First-principles data

Compound	Space group	Functional	Result
Y<sub>3</sub>MgCu<sub>2</sub>AgIn<sub>2</sub>	#38	r2SCAN	unsigned quadrupole coupling constant (QCC) of Cu 16.8 MHz; position of the highest-frequency peak in the copper NQR spectrum 8.62 MHz; EFG V<sub>zz</sub> (Ag) 2.09 ×10²¹ V/m²; asymmetry parameter η of the Ag EFG tensor 0.65; EFG V<sub>zz</sub> (In) -7.69 ×10²¹ V/m²; asymmetry parameter η of the In EFG tensor 0.01
CaNb2O6	C2/m	r2SCAN	unsigned quadrupole coupling constant (QCC) of Nb 32.6 MHz; position of the highest-frequency peak in the niobium NQR spectrum 5.23 MHz
Ca<sub>2</sub>MgNi<sub>9</sub>	#166	r2SCAN	unsigned quadrupole coupling constant (QCC) of Mg 6.35 MHz; position of the highest-frequency peak in the magnesium NQR spectrum 1.91 MHz
C<sub>14</sub>H<sub>10</sub>Br<sub>2</sub>CuN<sub>4</sub>	#14	r2SCAN+rVV10	unsigned quadrupole coupling constant (QCC) of Br 195 MHz; position of the highest-frequency peak in the bromine NQR spectrum 99.3 MHz
MgRu2Al2	P4/mbm	r2SCAN	unsigned quadrupole coupling constant (QCC) of Ru 77.0 MHz; position of the highest-frequency peak in the ruthenium NQR spectrum 23.1 MHz; EFG V<sub>zz</sub> (Al) -0.58 ×10²¹ V/m²; asymmetry parameter η of the Al EFG tensor 0.48; unsigned quadrupole coupling constant (QCC) of Al 2.04 MHz; position of the highest-frequency peak in the aluminum NQR spectrum 0.587 MHz
CaMn(SeO<sub>4</sub>)<sub>2</sub>	#148	r2SCAN+U	unsigned quadrupole coupling constant (QCC) of Mn 9.26 MHz; position of the highest-frequency peak in the manganese NQR spectrum 2.78 MHz; EFG V<sub>zz</sub> (Se) -1.58 ×10²¹ V/m²; asymmetry parameter η of the Se EFG tensor 0.00
BaPd<sub>4</sub>Ge<sub>4</sub>	#87	r2SCAN	unsigned quadrupole coupling constant (QCC) of Pd 65.8 MHz; position of the highest-frequency peak in the palladium NQR spectrum 19.2 MHz; EFG V<sub>zz</sub> (Ge) -9.88 ×10²¹ V/m²; asymmetry parameter η of the Ge EFG tensor 0.51; unsigned quadrupole coupling constant (QCC) of Ge 46.8 MHz; position of the highest-frequency peak in the germanium NQR spectrum 7.64 MHz
Cs<sub>3</sub>Cr<sub>2</sub>O<sub>8</sub>H	#15	r2SCAN	unsigned quadrupole coupling constant (QCC) of H 0.035 MHz; position of the highest-frequency peak in the hydrogen NQR spectrum 0.029 MHz
PdCu4Ga4	I4/mmm	r2SCAN	unsigned quadrupole coupling constant (QCC) of Cu 11.3 MHz; position of the highest-frequency peak in the copper NQR spectrum 6.28 MHz; EFG V<sub>zz</sub> (Ga) 1.49 ×10²¹ V/m²; asymmetry parameter η of the Ga EFG tensor 0.94; unsigned quadrupole coupling constant (QCC) of Ga 6.14 MHz; position of the highest-frequency peak in the gallium NQR spectrum 3.50 MHz